r2SCAN+rVV10 run on PtRh2S4 (C2/m) finished: bulk modulus = 155 GPa
HSE06 run on Zn3P2S8 (P-4n2), V_{Zn} center, 2a site at (0, 0, 0) (remark: further charges may be stable) finished: transition level above valence band (0/-2) = 0.89 eV, transition level below conduction band (0/-2) = 2.56 eV
r2SCAN run on Ti3PtAl2N (Fd-3m) finished: colour CIELAB (L*) = 75, colour CIELAB (a*) = 3, colour CIELAB (b*) = 8, colour CIELAB (C*) = 8
r2SCAN run on Y3Rh9Sn3B2 (P-62m) finished: field gradient Vzz (Y) = 5.28 ×10²¹ V/m², field gradient's asymmetry (Y) = 0.37, field gradient Vzz (Sn) = 8.43 ×10²¹ V/m², field gradient's asymmetry (Sn) = 0.49, field gradient Vzz (B) = -0.54 ×10²¹ V/m², field gradient's asymmetry (B) = 0.00
r2SCAN run on CsTlO2 (R-3m) finished: strongest infrared line = 223 cm-1, strongest infrared line's intensity = 1823 km/mol, total infrared intensity = 2380 km/mol, highest polar longitudinal frequency = 407 cm-1
r2SCAN run on Sc5MgCo4 (P4/mmm) finished: volume = 17.2 Å³ per atom
PBEsol+D3 run on Al2B4N5P (R3), two-dimensional structure, layer count 2 (remark: doubtful) finished: surface ionization energy = 5.39 eV
PBEsol run on In4N3As (P3m1) finished: volume = 18.1 Å³ per atom
r2SCAN+rVV10 run on BaPbGa2Al2Se8 (P422) finished: formation energy = -1.10 eV per atom
r2SCAN+rVV10 run on altaite (lead monotelluride), temperature: 300 K finished: frequency below which heat is carried in 100 nm grains (50%) = 45 cm-1, frequency below which heat is carried in 100 nm grains (90%) = 87 cm-1
r2SCAN run on Mg6AgZn5 (Cmmm) finished: interband ε2 (3 eV) = 5.8, interband ε2 (5 eV) = 1.5
r2SCAN run on Y3Pt2Al9 (Immm) finished: shear modulus = 68.3 GPa, Young's modulus = 165 GPa, Poisson ratio = 0.21, density = 5.72 g/cm³, hydrostatic bulk modulus = 93.9 GPa, universal anisotropy index = 0.21